With r²SCAN, we obtain for defect chalcopyrite zinc thiogallate [I-4] a net spin moment of 0.00 Bohr magnetons per atom. With HSE, we obtain for a random alloy of MgSiPAs [I-42d] a computed energy gap including spin-orbit interaction of 1.83 eV and a computed bowing constant of the band gap of 0.21 eV. Calculations on Cs2PdI3Br [Amm2] with r²SCAN+rVV10 yield a principal component of the electric field gradient at the cesium site of 3.39 ×10²¹ V/m², a cesium electric field gradient (EFG) asymmetry parameter of 0.96, a Cs quadrupolar coupling magnitude of 0.281 MHz, a highest NQR transition frequency for Cs of 0.054 MHz, a principal component of the electric field gradient at the bromine site of 33.2 ×10²¹ V/m² and a bromine electric field gradient (EFG) asymmetry parameter of 0.25. With r²SCAN+U, we obtain for CoTi(PO4)2 [P-1] a single-axis rms displacement u_rms (Co, 298 K) of 0.090 Å, a single-axis rms displacement u_rms (Ti, 298 K) of 0.072 Å, a single-axis rms displacement u_rms (P, 298 K) of 0.073 Å and a single-axis rms displacement u_rms (O, 298 K) of 0.091 Å. Calculations on BiGaTe [Pm] with r²SCAN and r²SCAN+rVV10 (remark: signs depend on the cell's orientation) yield a linear electro-optic coefficient r42 of -0.58 pm/V, a linear electro-optic coefficient r13 of 0.48 pm/V, a linear electro-optic coefficient r31 of 0.21 pm/V and a linear electro-optic coefficient r23 of -0.01 pm/V. With rVV10, we obtain for Sn2NbS3Se3 [P3m1] (at 2 GPa) a V/N of 22.8 Å³ per atom. Calculations on BaCa2Cu2In2 [R-3m] with r²SCAN yield an enthalpy of formation of -0.27 eV/atom. Calculations on C6H3N3O2S [P21/c] with r²SCAN+rVV10 shifted to the HSE06 gap yield a long-wavelength limit of the optical refractive index n_∞ of 2.04, a high-frequency dielectric constant of 4.17, a refractive index at 589 nm of 2.20, a double refraction at long wavelengths of 0.365, a birefringence at 589 nm of 0.468 and an Abbe number of 6.5. With r²SCAN, we obtain for Sc3Mg [P4/mmm] a spectral reflectance R(λ) at 450 nm of 49 %, a spectral reflectance R(λ) at 550 nm of 53 %, a spectral reflectance R(λ) at 633 nm of 55 % and a spectral reflectance R(λ) at 650 nm of 56 %. With SevenNet-0 (machine-learned potential), we obtain for LaCr2Si2C [P4/mmm] (+0.5% uniaxial strain along [001]) (remark: without LO-TO splitting) a highest phonon wavenumber at q = 0 (without LO–TO splitting) of 380 cm^-1. With the study of a defect in DD-RSH-CAM (with r²SCAN's lattice and size correction), we obtain for the point defect H(i) in stannite-type copper zinc silicon selenide a donor ionisation energy E_C − E_D calculated with DD-RSH-CAM of 1.03 eV, an E_A − E_VBM of the defect (DD-RSH-CAM) of 1.16 eV, a distance of the deepest charge transition level from the closer band edge, calculated with DD-RSH-CAM of 1.03 eV and a formation energy of interstitial H⁺ with the Fermi level at the valence band maximum (DD-RSH-CAM, H2 gas reference) of 1.01 eV. Calculations on the point defect Sn(In) in InAlTe3 [Cc] (in the growth that favours it most) with r²SCAN+rVV10 with HSE06 band edges yield a defect formation energy at the valence band maximum (q = +1) of 0.07 eV, a defect formation energy at the valence band maximum (q = 0) of 0.89 eV and a defect formation energy at the valence band maximum (q = -1) of 1.91 eV. Calculations on Mn6CN2 [P-31m] with SOGGA yield a net spin moment of 1.18 Bohr magnetons per atom. Calculations on TiNbIn2 [P4/mmm] with r²SCAN yield an orbital-resolved DOS at E_F for Ti 3d (eV⁻¹ per Ti atom) of 0.84, an orbital-resolved DOS at E_F for Nb 4d (eV⁻¹ per Nb atom) of 0.77, an orbital-resolved DOS at E_F for In 5s (eV⁻¹ per In atom) of 0.009 and an orbital-resolved DOS at E_F for In 5p (eV⁻¹ per In atom) of 0.13. Calculations on Na2ZrF6 [P21/c] with r²SCAN shifted to the HSE06 gap yield a long-wavelength limit of the optical refractive index n_∞ of 1.45, a high-frequency dielectric constant of 2.10, a refractive index at 589 nm of 1.46, a double refraction at long wavelengths of 0.011, a birefringence at 589 nm of 0.011 and an Abbe number of 83. With r²SCAN with HSE06 band edges, we obtain for the point defect V(S) in CuInSiS4 [I-4] a spectral width of the emission at T = 300 K (h⁺ capture, initial q = -1) of 0.38 eV. With r²SCAN, we obtain for zincblende cadmium selenide [F-43m] a crystallographic density D_x of 5.52 g cm⁻³ and a cohesion energy of 2.57 eV/atom. In the lab, CdSe (F-43m) shows a density of 5.66 g/cm³ (zinc blende). In the lab, CdSe (P63mc) shows a cohesive energy of 2.46 eV per atom (Born-Haber cycle). With r²SCAN, we obtain for Ca3AlP3(100) [Pnma] a valence band maximum below the vacuum level of 3.48 eV. With r²SCAN+rVV10, we obtain for MoSb2O6 [Fmm2] a K_0 of 52 GPa. Calculations on TmNi2Ge2 [I4/mmm] with r²SCAN yield a K_0 of 135 GPa. With vdW-DF-C09, we obtain for LiVRhTl [F-43m] (on the lattice of LiTaRhTl) an electron effective mass of 0.59 m_0. With HSE06+SOC, we obtain for LuAuSi [P-6m2] a relaxation-time-normalized electrical conductivity of the undoped crystal at 300 K of 85 ×10¹⁸ per Ω m s, a relaxation-time-normalized electrical conductivity of the undoped crystal at 600 K of 87 ×10¹⁸ per Ω m s and a relaxation-time-normalized electrical conductivity of the undoped crystal at 900 K of 89 ×10¹⁸ per Ω m s. With r²SCAN, we obtain for La4RhGa12 [Im-3m] a spectral reflectance R(λ) at 450 nm of 63 %, a spectral reflectance R(λ) at 550 nm of 67 %, a spectral reflectance R(λ) at 633 nm of 64 % and a spectral reflectance R(λ) at 650 nm of 63 %. With r²SCAN, we obtain for Fe3Ir3Ga2 [Pmmm] a mean Bader charge on iron atoms of 0.55 e, a mean Bader charge on iridium atoms of -0.99 e and a mean Bader charge on gallium atoms of 0.66 e.